First-principles data

At the r2SCAN+rVV10 level, Ni1 P1 S1 [Pbcn] shows an elastic constant (C11) of 56.1 GPa, an elastic constant (C12) of 32.9 GPa, an elastic constant (C13) of 21.0 GPa, an elastic constant (C22) of 295 GPa, an elastic constant (C23) of 44.8 GPa and an elastic constant (C33) of 344 GPa.
According to DFT (r2SCAN), Ca1 Cu1 [P2_1/m] has an elastic constant (C46) of 0.2 GPa.
At the DFT (r2SCAN) level, Cu2AuF6 [P-1] shows an elastic constant (C44) of 12.5 GPa, an elastic constant (C55) of 5.9 GPa, an elastic constant (C66) of 18.7 GPa, an elastic constant (C14) of -5.1 GPa, an elastic constant (C15) of 2.7 GPa and an elastic constant (C16) of 1.9 GPa.
According to DFT (r2SCAN), cobalt distannide [I4/mcm] has an elastic constant (C11) of 222 GPa, an elastic constant (C12) of 47.9 GPa, an elastic constant (C13) of 53.0 GPa, an elastic constant (C33) of 191 GPa, an elastic constant (C44) of 53.0 GPa and an elastic constant (C66) of 70.0 GPa.